Calculated properties

1. InSbSe3 (P21/m): r2SCAN+rVV10 shear modulus 21 GPa, Young's modulus 53 GPa
2. C₆H₂₀Cl₂N₂O₁₀ (#15): HSE06+D3(BJ) calculated smallest direct gap 7.642 eV
3. Ba₂(TeO₂)(TeO₃) (#6): r2SCAN meta-GGA electrons per atom (filled shells, Ba 5p) 5.9, band centre from the valence band top (filled shells, Ba 5p) -12.67 eV, electrons per atom (filled shells, Te 5s) 1.4, band centre from the valence band top (filled shells, Te 5s) -10.37 eV, electrons per atom (filled shells, Te 5p) 2.6, band centre from the valence band top (filled shells, Te 5p) -4.55 eV
4. Ca₃Mg₂Sb₄ (#12): r2SCAN+rVV10 calculated band gap with spin-orbit coupling 0.00 eV
5. CaMo2O4 (Fd-3m): r2SCAN+U calculated gap's slope with the logarithm of the volume -2.12 eV, gap's slope with pressure 15.2 meV per GPa, calculated least direct gap's slope with the logarithm of the volume -1.74 eV, growth of the moments for 1% more volume 0.29 %
6. amorphous hafnium lutetium oxide (Lu/(Hf+Lu) = 0.17): r2SCAN+rVV10 (remark: a learned potential made the glass) electronic dielectric constant 4.29, static dielectric constant 18.4
7. RbNa₂NiO₂ (#139): r2SCAN meta-GGA calculated band gap 0.81 eV
8. beta′-Mg₉Si₅: r2SCAN meta-GGA rms displacement at 298 K (Mg, c) 0.113 Å, rms displacement at 298 K (Mg, perpendicular to c) 0.104 Å, rms displacement at 298 K (Si, c) 0.114 Å, rms displacement at 298 K (Si, perpendicular to c) 0.089 Å
9. W2Mo3Si3 (Ibam): r2SCAN, from the optical spectrum plasma energy of the free electrons 3.48 eV
10. Ti₅TaN₆ (#12): r2SCAN with the coupling to phonons Sommerfeld coefficient γ in r2SCAN 23.61 mJ/(mol K²)
11. RbGeTe2 (I4/mcm): GGA-PBEsol formation energy -0.46 eV per atom
12. 4H-SiC covered by B₀.₇Sc₀.₃O₁.₅: r2SCAN meta-GGA (remark: a learned potential made the glass) insulator density 2.281 g/cm³, insulator's optical permittivity 2.576